Task: estimate the an estimate of Ce³⁺'s light (r2SCAN+U ΔSCF and a learned potential's force constants) result for NaBa4B3N6 [Im-3m].
Answer: Ce(III) luminescence Stokes shift (est.) 0.27 eV and est. emission FWHM per band (Ce³⁺ doublet, 300 K) 212 meV